| Crystal | Symmetry | Method | Result |
|---|---|---|---|
| W6MoCr | P4/mmm | r²SCAN | imaginary part of the interband dielectric function at 3 eV 23; imaginary part of the interband dielectric function at 5 eV 23 |
| Co₆NbTi | P4/mmm | SevenNet-0 (machine-learned potential) | lowest optical phonon frequency at Γ (imaginary shown as negative) 120.0 1/cm |